Computed values

Calculations on Ni2BiO4 (space group Fd-3m, No. 227) with r²SCAN+U yield a NN Ni–O separation of 2.07 Å and a NN Bi–O separation of 2.13 Å.
With r²SCAN+rVV10, we obtain for AcYRb2S4 (space group P2/m, No. 10) a NN Y–S separation of 2.78 Å, a NN Ac–S separation of 2.96 Å and a NN Rb–S separation of 3.29 Å.
With r²SCAN, we obtain for MoCu2O4 (space group Fddd, No. 70) a NN Mo–O separation of 1.78 Å and a NN Cu–O separation of 1.81 Å.
With r²SCAN, we obtain for Cu8Si (space group I4/mmm, No. 139) a nearest-neighbour spacing d(Cu–Cu) of 2.49 Å and a NN Cu–Si separation of 2.50 Å.
Calculations on Au5Mn (space group P-62m, No. 189) with r²SCAN yield a nearest-neighbour spacing d(Au–Au) of 2.83 Å and a NN Mn–Au separation of 2.89 Å.
With r²SCAN, we obtain for Sc4V2Al3C3 (space group C2/c) a NN V–C separation of 1.99 Å, a NN Sc–C separation of 2.26 Å and a nearest-neighbour spacing d(Al–Al) of 2.66 Å.
With r²SCAN, we obtain for AlZn3 (space group Pmmm, No. 47) a nearest-neighbour spacing d(Zn–Zn) of 2.71 Å and a NN Zn–Al separation of 2.74 Å.
With r²SCAN, we obtain for La2Ni3PdP4 (space group P-4m2) a NN Ni–P separation of 2.30 Å, a NN Pd–P separation of 2.44 Å and a NN La–P separation of 3.07 Å.
Calculations on Sc5Co4Ir (space group P4/mmm) with r²SCAN yield a NN Sc–Co separation of 2.72 Å and a NN Sc–Ir separation of 2.77 Å.
With r²SCAN+rVV10, we obtain for Bi2Ba3S7 (space group C2/m, No. 12) a nearest-neighbour spacing d(S–S) of 2.09 Å, a NN Bi–S separation of 2.50 Å and a NN Ba–S separation of 3.14 Å.
Calculations on NiZrSc3 (space group C2/m, No. 12) with r²SCAN yield a NN Sc–Ni separation of 2.63 Å and a nearest-neighbour spacing d(Zr–Zr) of 3.04 Å.
Calculations on Ba6P3S (space group P2_1/c, No. 14) with r²SCAN+rVV10 yield a NN Ba–S separation of 3.06 Å and a NN Ba–P separation of 3.08 Å.
Calculations on CaRuSi3 (space group I4mm) with r²SCAN yield a NN Ru–Si separation of 2.35 Å and a NN Ca–Si separation of 3.03 Å.
Calculations on Tl2Cu(CO3)2 (space group P21/c) with r²SCAN yield a NN C–O separation of 1.27 Å, a NN Cu–O separation of 1.96 Å and a NN Tl–O separation of 2.59 Å.
Calculations on SnMn2K3Br9 (space group P-3m1, No. 164) with r²SCAN+U+rVV10 yield a NN Mn–Br separation of 2.63 Å, a NN Sn–Br separation of 2.88 Å and a NN K–Br separation of 3.58 Å.
With r²SCAN, we obtain for Y7Pd2S2 (space group Imm2) a NN Y–Pd separation of 2.83 Å and a NN Y–S separation of 2.87 Å.